Calculated properties

Formula	Space group	Theory	Energy above the convex hull [meV atom⁻¹]	Crystal binding energy relative to isolated atoms [eV per atom]	ρ [g/cm^3]
MgCdZn2O4	I-42m	r²SCAN	72	3.94	5.39